[SevenNet-0 (machine-learned potential)] NiAl5 [Cmmm]: unit cell volume (12 atoms) = 180.4 Å³
[PET-OMat-S (machine-learned potential)] MoO3 [P4/nmm]: unit cell volume = 116.8 Å³, number of formula units Z = 2
[DFT (PBEsol)] CrB-type ScSi [Cmcm]: volume of the conventional unit cell = 141.3 Å³, number of formula units Z = 4
[DFT (r2SCAN)] RbNpGeO5 [C2/c]: unit cell volume = 521.6 Å³, number of formula units Z = 4
[DFT (r2SCAN)] HoGaO3 [Pnma]: unit cell volume (20 atoms) = 216.6 Å³
[DFT (PBEsol)] orthorhombic NiGe [Pnma]: unit-cell volume (Z = 4) = 104.7 Å³
[DFT (r2SCAN)] TlZnRuF6 [Imma]: volume of the unit cell (Z = 4) = 560.9 Å³
[hybrid DFT (HSE06)] Ba3Ga2N4 [Pnna]: unit cell volume = 652.3 Å³, number of atoms in the cell = 36
[DFT (r2SCAN)] Zr2MnIr2CuAl2 [Fmm2]: volume of the unit cell (64 atoms) = 970.3 Å³, volume per atom = 15.16 Å³
[PET-OMat-S (machine-learned potential)] Hf3VO8 [Pm] (remark: doubtful): volume of the unit cell = 237.4 Å³, number of formula units Z = 1
[DFT (PBE)] OsAsSe [P213]: volume of the unit cell = 220.0 Å³, number of formula units Z = 4
[hybrid DFT (HSE06)] LaAu4In2 [I4/mmm]: unit cell volume (14 atoms) = 296.7 Å³